MoAlB MAB phase (space group Cmcm) | DFT (r2SCAN) | conventional cell volume: 138.8 Å³ | number of atoms in the cell: 12
YAlPAs (space group R3m) | PET-OMat-S (machine-learned potential) | cell volume V (hexagonal axes): 321.8 Å³ | number of formula units Z: 3
Hf₄C₂Se (space group R3̄m) | DFT (r2SCAN) | unit cell volume (hexagonal axes, 21 atoms): 339.6 Å³
PbSnSTe (space group P4/mmm) | DFT (PBEsol) | unit-cell volume: 115.0 Å³ | number of formula units Z: 1 | volume per atom: 28.74 Å³
C10H6Cl2N2S2 (space group P-1) | r2SCAN+D3(BJ)-ATM | unit cell volume (Z = 2): 550.6 Å³
CaPdIn₅ (space group P4/mmm) | DFT (r2SCAN) | cell volume V: 166.3 Å³ | number of formula units Z: 1
WB (space group P21/m) | MACE-MPA-0 (machine-learned potential) | cell volume V: 41.76 Å³ | number of atoms in the cell: 4 | volume per atom: 10.44 Å³
Pd8Ag (space group I4/mmm) | DFT (r2SCAN) | unit cell volume (Z = 2): 273.9 Å³
PbCu2O2 (space group C2/c) | revPBE+D3 | conventional cell volume (20 atoms): 291.6 Å³
NaMn₂AsS (space group Amm2) | DFT (r2SCAN) | volume of the unit cell (10 atoms): 213.3 Å³
Ag₃Au₂Sn (space group R32) | DFT (r2SCAN) | unit cell volume (hexagonal axes): 329.2 Å³ | number of atoms in the cell: 18
Cd₂SSe (space group Pmc2₁) | MACE-MPA-0 (machine-learned potential) | conventional cell volume: 225.8 Å³ | number of formula units Z: 2 | volume per atom: 28.22 Å³
BaGdZn (space group Pnma) | PBE+U | cell volume V: 401.2 Å³ | number of atoms in the cell: 12
AgBiSF₂ (space group Cmcm) | DFT (r2SCAN) | unit cell volume: 394.2 Å³ | number of formula units Z: 4
pyrite-type MgSe₂ (space group Pa3̄) | DFT (r2SCAN) | unit cell volume (12 atoms): 271.2 Å³ | volume per atom: 22.60 Å³
BaCdSb₂ (space group Imm2) | r2SCAN+rVV10 | unit cell volume: 511.7 Å³ | number of formula units Z: 4 | volume per atom: 31.98 Å³
InGaAsSb (space group P3m1) | DFT (PBE) | unit-cell volume: 119.6 Å³ | number of formula units Z: 1
Ag₂PdBr₈ (space group C2/m) | r2SCAN+rVV10 | unit cell volume: 675.0 Å³ | number of atoms in the cell: 22
Cu₃Au₃Ga₂Al (space group P6̄2m) | DFT (r2SCAN) | unit cell volume (9 atoms): 132.4 Å³ | volume per atom: 14.71 Å³
LaPtGeN (space group P4/nmm) | PET-OMat-S (machine-learned potential) | cell volume: 142.7 Å³ | number of atoms in the cell: 8
MgIn6Sn2 (space group P-3m1) | MACE-MPA-0 (machine-learned potential) | cell volume (Z = 1): 242.1 Å³
InAl₂N₃ (space group Cc) | MS1 | unit-cell volume (Z = 4): 287.6 Å³
LaFeIrGa₂ (space group I4̄m2) | DFT (r2SCAN) | unit cell volume (10 atoms): 186.5 Å³
La₂AsBr₂ (space group C2/m) | r2SCAN+D3(BJ) | conventional cell volume (Z = 2): 324.3 Å³ | volume per atom: 32.43 Å³
HfZrB₄ (space group Pmmm) | DFT (r2SCAN) | conventional cell volume: 60.50 Å³ | number of atoms in the cell: 6
PtPdNi₂ (space group R3m) | DFT-LDA | unit-cell volume (hexagonal axes): 150.2 Å³ | number of formula units Z: 3
CsAu₂As (space group Cmcm) | TPSS | unit cell volume: 558.6 Å³ | number of atoms in the cell: 16 | volume per atom: 34.91 Å³
YTaGe (space group P4/nmm) | DFT (PBEsol) | volume of the unit cell (Z = 2): 123.0 Å³ | volume per atom: 20.51 Å³
GaAl3P3Sb (space group Amm2) | GFN1-xTB (tight binding) | volume of the conventional unit cell: 359.7 Å³ | number of formula units Z: 2
pyrite-type osmium ditelluride | DFT (PBE) | volume of the unit cell: 271.1 Å³ | number of atoms in the cell: 12
RbLi₂H₃ (space group Immm) | DFT (PBEsol) | cell volume (Z = 2): 153.8 Å³ | volume per atom: 12.82 Å³
LiPd (space group Fd-3m) | DFT (r2SCAN) | volume of the conventional unit cell (16 atoms): 229.0 Å³